Simulation summary

Task: estimate the r²SCANh result for rutile SnO2 (P42/mnm).
Answer: magnetic moment 0.00 μB/formula unit